Calculated properties

| Crystal | Symmetry | System | Theory | Result |
|---|---|---|---|---|
| TlCuBe2Te4 | I-4 | - | a learned potential, harmonic, on a structure that the potential relaxed and DFT didn't | ratio of the lowest phonon gap's upper edge to its lower (1 if there is no gap) by a learned potential 2.38; zero-point energy by a learned potential 36.2 meV per atom; vibrational entropy at 298 K by a learned potential 284.8 J/(mol K) |
| InMo3Te3 | P6_3/m | element: Te | a learned potential, harmonic, on a structure that the potential relaxed and DFT didn't | ratio of the lowest phonon gap's upper edge to its lower (1 if there is no gap) by a learned potential 1.05; zero-point energy by a learned potential 26.9 meV per atom; vibrational entropy at 298 K by a learned potential 272.3 J/(mol K); mean frequency of Te's vibrations by a learned potential 110 cm⁻¹; root-mean-square displacement of Te along one axis at 298 K by a learned potential 0.094 Å |
| PbTaO4 | C2/c | - | PET-MAD, harmonic, on a structure that the potential relaxed and DFT didn't | ratio of the lowest phonon gap's upper edge to its lower (1 if there is no gap) by a learned potential 1.03; zero-point energy by a learned potential 60.9 meV per atom; vibrational entropy at 298 K by a learned potential 139.2 J/(mol K) |
| Cs3CuTiS4 | P2/c | - | a learned potential, harmonic, on a structure that the potential relaxed and DFT didn't | ratio of the lowest phonon gap's upper edge to its lower (1 if there is no gap) by a learned potential 1.14; zero-point energy by a learned potential 30.2 meV per atom; vibrational entropy at 298 K by a learned potential 360.0 J/(mol K) |
| KNa2B3O6 | P-1 | element: Na | a learned potential, harmonic, on a structure that the potential relaxed and DFT didn't | ratio of the lowest phonon gap's upper edge to its lower (1 if there is no gap) by a learned potential 1.28; zero-point energy by a learned potential 98.1 meV per atom; vibrational entropy at 298 K by a learned potential 224 J/(mol K); mean frequency of Na's vibrations by a learned potential 178 cm⁻¹; root-mean-square displacement of Na along one axis at 298 K by a learned potential 0.137 Å |
| BaCdBiH | P3m1 | element: Ba | a learned potential, harmonic, on a structure that the potential relaxed and DFT didn't | ratio of the lowest phonon gap's upper edge to its lower (1 if there is no gap) by a learned potential 1.12; zero-point energy by a learned potential 49.5 meV per atom; vibrational entropy at 298 K by a learned potential 152.8 J/(mol K); mean frequency of Ba's vibrations by a learned potential 79 cm⁻¹; root-mean-square displacement of Ba along one axis at 298 K by a learned potential 0.115 Å |
| Ba7Fe2O10 | I4/mmm | - | PET-OMat, harmonic, on a structure that the potential relaxed and DFT didn't | ratio of the lowest phonon gap's upper edge to its lower (1 if there is no gap) by a learned potential 1.14; zero-point energy by a learned potential 38.7 meV per atom; vibrational entropy at 298 K by a learned potential 597 J/(mol K) |
| thallium borohydride (TlBH4) | P4_2/nmc | - | a learned potential, harmonic, on a structure that the potential relaxed and DFT didn't | ratio of the lowest phonon gap's upper edge to its lower (1 if there is no gap) by a learned potential 2.65; zero-point energy by a learned potential 180.0 meV per atom; vibrational entropy at 298 K by a learned potential 93.0 J/(mol K) |